When FeBaN₃ [Cmcm] is calculated with r2SCAN meta-GGA, the distance to the next valence band of its spin is 0.77 eV.
When Mg2ZnP2 [P3m1] is calculated with r2SCAN meta-GGA, the volume is 18.3 Å³ per atom.
We ran r2SCAN meta-GGA on Pd₁₂BaB₆ [R-3m] and found that its states at the Fermi level per eV per atom of its element (Ba 5d) is 0.20, its states at the Fermi level per eV per atom of its element (Pd 4d) is 0.24 and its states at the Fermi level per eV per atom of its element (B 2p) is 0.39.
When SnGa₂MgN₄ [I-42m] is calculated with N12, the mean electronic relative permittivity is 6.053 and the long-wavelength refractive index (mean over directions) is 2.460.
We ran PBEsol+DMFT on Re₃VTe₈ [R-3m] and found that its largest lasting moment of a d shell in the paramagnet is 0.673 μB, its largest instantaneous moment of a d shell is 2.045 μB and its mass enhancement of the quasiparticles is 1.158.
When AlGa₂P₂As [Cm] is calculated with DFT (PBEsol), the lowest optical phonon at the zone centre (negative if imaginary) is 63.88 cm⁻¹, the mean electronic relative permittivity is 10.54 and the long-wavelength refractive index (mean over directions) is 3.246.
When Zr3GeO [Cmcm] is calculated with r2SCAN meta-GGA, the formation energy is -1.62 eV per atom.
When Al₅InN₆ [P31m] is calculated with DFT (PBEsol), the volume is 11.2 Å³ per atom.
We ran r2SCAN meta-GGA on Zr_Ti in inverse spinel cobalt orthotitanate [Imma] (substituted fraction x = 1/4) (remark: not the ground state) and found that its lattice constant a is 5.908 Å, its lattice constant b is 6.048 Å, its lattice constant c is 8.540 Å, its mean distance from the doped site to its 6 nearest neighbours is 2.092 Å and its change in volume per atom is 2.397 %.
We ran r2SCAN meta-GGA on GaAu₃Cu₆ [P2₁/m] and found that its mean Bader basin volume (Cu) is 11.6 Å³, its mean Bader basin volume (Au) is 17.9 Å³ and its mean Bader basin volume (Ga) is 13.4 Å³.
We ran r²SCAN with HSE06 band edges on F_O in NbGaSr₂O₆ [I4/m] (Wyck. 8h, x/a = 0.22, y/b = 0.28, z/c = 0, allowed chemical potentials that minimize the defect's E_f) (remark: further charges may be stable) and found that its formation energy with Fermi level in mid gap is -0.06 eV.
When Cu3FeS8 [R-3] is calculated with r2SCAN meta-GGA, the permittivity at 633 nm (ε1) is 3.9 and the permittivity at 633 nm (ε2) is 7.1.
We ran r2SCAN meta-GGA on CaCu4P2 [P42/mnm] and found that its unscreened plasma energy of free electrons is 3.10 eV, its least unscreened plasma energy over polarisations is 2.55 eV, its lowest plasmon is 16.63 eV, its sunlight absorbed by an opaque piece is 53 %, its daylight through a 10 nm film is 26 % and its width of hyperbolic range is 0.03 eV.
We ran r2SCAN meta-GGA on Al₃CuCo [P3m1] and found that its shear modulus is 94 GPa and its Young's modulus is 230 GPa.
We ran r²SCAN+rVV10 on Y₂LaCaSe₄ [P2/m] and found that its elastic constant (C46) is 27.1 GPa.
We ran r²SCAN+rVV10 on SiBr2F10 [P21/c] and found that its field gradient Vzz (Si) is -4.32 ×10²¹ V/m², its field gradient's asymmetry (Si) is 0.07, its field gradient Vzz (Br) is -158 ×10²¹ V/m², its field gradient's asymmetry (Br) is 0.14, its quadrupole coupling size (Br) is 1180 MHz and its highest NQR line (Br) is 592 MHz.